Q: What does DFT-HSE06 give for orthorhombic ZnSr₂TeS₅ (space group Cmc2₁)?
A: The calculated E_g is 1.1 eV.

Q: What does DFT-HSE06 give for electrons trapped by the film itself in amorphous Si4O5N2 (remark: this method missed its lab check in oxides; a learned potential made the glass; HSE06 spreads holes too much in silica)?
A: The standard deviation of the vertical -1 → 0 trap level above the valence band edge, taken over sites is 1.35 eV and the standard deviation of the vertical -2 → -1 trap level above the valence band edge, taken over sites is 0.71 eV.

Task: estimate the DFT-PBEsol result for Nb2VRh (space group P42/mmc).
Answer: mean density of states in a window of roughly ±0.4 eV centred on E_F 1.018 states/eV per atom

Q: What does r2SCAN with HSE06 band edges give for P on Se's site in ternary skutterudite Rh2Ge3Se3 (space group R-3) (site 18f at 0.02 0.19 0.33, in the growth that favours it most)?
A: The defect formation energy E^f for a mid-gap Fermi level is -0.08 eV.